First-principles data

When FeCo2Ge (P4/mmm) is calculated with r²SCAN (remark: metallic, and in good metals electrons carry most of the heat), the bulk over shear modulus is 1.97, the longitudinal sound speed is 6.16 km/s, the transverse sound speed is 3.39 km/s, the mean sound speed is 3.78 km/s, the Debye temperature is 496 K and the minimum lattice thermal conductivity is 1.4 W/(m K).